First-principles data

r2SCAN predicts that CaNiAsH$_{2}$ [P6$_{3}$/mmc] has an ε$_{1}$ at 633 nm of 3.5 and an optical dielectric constant (imaginary part, 633 nm) of 8.3.
r2SCAN+rVV10 shifted to the HSE06 gap gives Ba3PoSe2 [P-3m1] a n(0) of 2.31, an optical dielectric constant of 5.33, a refractive index at a wavelength of 589 nm of 2.51, a Δn(λ → ∞) of 0.006, a birefringence (λ = 589 nm) of 0.017 and an absorption threshold for vertical transitions at α = 1 μm⁻¹ of 2.48 eV.
r2SCAN+rVV10 predicts that CaAl2Se4 [Cccm] has a percent a-axis strain at 1% volumetric strain of 0.18, a relative change in lattice constant b (%) for a volume expansion of 1% of 0.43 and a per cent change in c-axis length for a unit-cell volume change of 1 per cent of 0.39.
r2SCAN+rVV10 predicts that ZnBe2Te3 [I-4m2] has a volume of 24.3 A^3/atom.
r2SCAN, against HSE06's band edges predicts that an As-on-O substitution (AsO) in Ba$_{3}$Te$_{2}$O$_{9}$ [P6$_{3}$/mmc] has a defect emission peak energy of 1.70 eV and a classical energy barrier to non-radiative capture at the defect of 0.69 eV.
r2SCAN gives Sc$_{5}$Co$_{2}$AgIn$_{2}$ [P4/mbm] a bulk modulus of 83 GPa.
PBEsol predicts that the (001) surface of Ti2Mo2C3 [C2/m] has a surface energy per unit area of 2.80 J/m^2.
r2SCAN predicts that LaRu$_{2}$Al$_{10}$ [Cmcm] has a n(Al 3p) per atom summed over filled states of 2.1 and an occupied Al 3p band centre relative to E$_{F}$ of -3.92 eV.